r2SCAN+rVV10 gives indium(II) selenide [I4/mmm] a unit cell volume (8 atoms) of 196.9 Å³.

PBE gives SnSi2O6 [C222] a conventional cell volume (18 atoms) of 296.2 Å³ and a volume per atom of 16.45 Å³.

r2SCAN predicts that La8Ge5S [I-4] has a unit cell volume (28 atoms) of 806.1 Å³.

PBEsol gives wurtzite InN [P63mc] a conventional cell volume (Z = 2) of 61.91 Å³.

r2SCAN gives La6Rh5 [P-31c] a volume of the conventional unit cell of 593.6 Å³, a number of formula units Z of 2 and a volume per atom of 26.98 Å³.

r2SCAN gives Hf3SiC2 [P63/mmc] a cell volume of 174.1 Å³ and a number of formula units Z of 2.

SevenNet-0+D3(BJ) (machine-learned potential) predicts that C7H4BrNSe [P21] has a unit cell volume of 351.4 Å³ and a number of formula units Z of 2.

r2SCAN predicts that KRu4Rh4Ga6Bi2 [P4/mmm] has a unit-cell volume of 294.4 Å³ and a number of formula units Z of 1.

r2SCAN predicts that ZrNbGa2Sb2 [P4mm] has a volume of the unit cell of 122.9 Å³ and a number of atoms in the cell of 6.

r2SCAN+rVV10 predicts that CaTh2N3F [R-3m] has a conventional cell volume (hexagonal axes) of 680.0 Å³, a number of atoms in the cell of 42 and a volume per atom of 16.19 Å³.

r2SCAN gives alpha-calcium orthosilicate [P-3m1] a volume of the unit cell (14 atoms) of 181.0 Å³.

PBE+U gives CsK2Fe2O4 [Cmcm] a volume of the unit cell (36 atoms) of 697.3 Å³.

r2SCAN+rVV10 predicts that dimolybdenum pentoxide [P-1] has a volume of the conventional unit cell of 190.5 Å³ and a number of formula units Z of 2.

r2SCAN gives Sc2Ag4In3 [P-3m1] a conventional cell volume (9 atoms) of 178.8 Å³ and a volume per atom of 19.87 Å³.

PET-OMat-S (machine-learned potential) gives Zr6HgZn [Pm-3] a cell volume of 171.6 Å³ and a number of formula units Z of 1.

BEEF-vdW predicts that Ti4WMo3C4 [R3m] has a cell volume (hexagonal axes) of 458.8 Å³, a number of formula units Z of 3 and a volume per atom of 12.75 Å³.